| Compound | Space group | Method | Result |
|---|---|---|---|
| AuInTe2 | R-3m | SevenNet-l3i5 (machine-learned potential) | volume of the unit cell (hexagonal axes, 12 atoms) 329.6 Å³ |
| tetragonal gold gallium sulfide (AuGaS2) | I-42d | PET-MAD-S 1.6+D3(BJ) (machine-learned potential) | volume of the unit cell (Z = 4) 332.0 Å³ |
| cubic Ge4Si3Ta | P-43m | GFN1-xTB (tight binding) | volume of the unit cell 183.3 Å³; number of formula units Z 1 |
| orthorhombic ordered In0.8Al0.2N | Imm2 | GFN1-xTB (tight binding) | volume of the unit cell (20 atoms) 324.8 Å³; volume per atom 16.24 Å³ |
| rhombohedral francium mercury arsenide (Fr4HgAs2) | R-3m | r2SCAN+rVV10 | volume of the unit cell (hexagonal axes) 1013 Å³; number of atoms in the cell 21 |
| hexagonal rubidium potassium oxide (RbKO) | P-62m | r2SCAN+rVV10 | volume of the unit cell (Z = 3) 185.6 Å³; volume per atom 20.62 Å³ |
| AlNb3O6 | P-1 | DFT (r2SCAN) | volume of the unit cell 271.0 Å³; number of formula units Z 2; volume per atom 13.55 Å³ |
| monoclinic GeMoSi5W2 | Cm | SevenNet-l3i5 (machine-learned potential) | volume of the unit cell (18 atoms) 251.9 Å³ |
| rhombohedral Cu-Mg compound Cu5Mg | R32 | hybrid DFT (HSE06) | volume of the unit cell (hexagonal axes, Z = 3) 233.6 Å³; volume per atom 12.98 Å³ |
| hexagonal aluminum tantalum oxide (AlTa3O6) | P6_322 | DFT (r2SCAN) | volume of the unit cell (Z = 2) 218.4 Å³; volume per atom 10.92 Å³ |
| tetragonal barium palladium germanide (BaPdGe3) | I4mm | DFT (r2SCAN) | volume of the unit cell (10 atoms) 218.4 Å³ |
| AlB4N3P2 | Imm2 | MS0 | volume of the unit cell 186.3 Å³; number of formula units Z 2; volume per atom 9.317 Å³ |
| NbRh3 | Pm-3m | DFT (PBEsol) | volume of the unit cell (4 atoms) 56.81 Å³ |
| hexagonal lanthanum gold zinc silicide (La2AuZnSi2) | P-6m2 | DFT (r2SCAN) | volume of the unit cell 139.0 Å³; number of atoms in the cell 6; volume per atom 23.17 Å³ |
| NiLuZn | P-62m | DFT (r2SCAN) | volume of the unit cell (Z = 3) 150.0 Å³ |
| hexagonal BFe6Si2 | P-62m | HSEsol | volume of the unit cell 95.79 Å³; number of atoms in the cell 9 |
| cubic C3Ge5 | P-43m | DFT (PBE) | volume of the unit cell 118.9 Å³; number of atoms in the cell 8 |
| tetragonal Ru-Ni-Cu compound RuNiCu2 | P4/mmm | DFT (PBEsol) | volume of the unit cell (4 atoms) 47.16 Å³; volume per atom 11.79 Å³ |
| tetragonal Cd4HgSTe4 | I-4 | PET-OMat-S+D3(BJ) (machine-learned potential) | volume of the unit cell 652.7 Å³; number of atoms in the cell 20 |
| rhombohedral Al7As3P4 | R3m | GFN1-xTB (tight binding) | volume of the unit cell (hexagonal axes) 902.8 Å³; number of atoms in the cell 42 |
| LaIrZn | P-6m2 | PET-MAD-S 1.6 (machine-learned potential) | volume of the unit cell 65.14 Å³; number of formula units Z 1; volume per atom 21.71 Å³ |
| rhombohedral lutetium cobalt hydride (LuCoH6) | R-3m | DFT (r2SCAN) | volume of the unit cell (hexagonal axes) 167.3 Å³; number of atoms in the cell 24 |
| cubic barium tin nitride (BaSnN3) | Pm-3m | DFT (PBE) | volume of the unit cell (5 atoms) 79.21 Å³ |
| Cs3AcSb2Te6 | C2/m | r2SCAN+rVV10 | volume of the unit cell (24 atoms) 989.5 Å³ |